Simulation summary

Calculations on SrBa3B8S16 [P222] with DFT (r2SCAN) yield a free path beyond which half of the heat is carried at 300 K by the Boltzmann equation in r2SCAN of 23.9 nm, a mean lattice thermal conductivity with one isotope of each element at 300 K by the Boltzmann equation in r2SCAN of 6.95 W/(m K) and a share of the heat-carrying phonons' scattering that is by four-phonon collisions at 300 K by the Boltzmann equation in r2SCAN of 5 %.